Compound; Theory; Remark; Longitudinal acoustic velocity [km/s]; S-wave velocity [km/s]
38.4B2O3-29CaO-26.1SiO2-6.5Al2O3 glass (mol%); r2SCAN+rVV10; a learned potential made the glass; 5.59; 3.03
amorphous Si63Al16B14Zr7 oxide; r2SCAN+rVV10; a learned potential made the glass; 5.24; 3.08